Computed values

Compound, Symmetry, Functional, Result
gallium titanium sulfide (Ga2TiS5), No. 11, r2SCAN+rVV10, unit cell volume (80 atoms) 1656 Å³
iridium tin germanide (Ir6SnGe), No. 125, GGA-PBEsol, unit cell volume 236.7 Å³; number of atoms in the cell 16
strontium lanthanum yttrium selenide (SrLaYSe4), No. 24, HSE, unit cell volume 729.7 Å³; number of atoms in the cell 28
wurtzite InN, P63mc, revPBE, unit cell volume (Z = 2) 65.44 Å³; volume per atom 16.36 Å³
indium gallium phosphide (InGa5P6), No. 8, PET-OMat-S+D3(BJ) (machine-learned potential), unit cell volume (Z = 2) 504.9 Å³
strontium iron ruthenium oxide (Sr8Fe2Ru2O13), No. 12, r2SCAN+U, unit cell volume 737.5 Å³; number of atoms in the cell 50
NaCaTeI, No. 160, r²SCAN, unit cell volume (hexagonal axes) 408.6 Å³; number of atoms in the cell 12; volume per atom 34.05 Å³
copper oxide (Cu2O), No. 224, r²SCAN, unit cell volume 76.54 Å³; number of atoms in the cell 6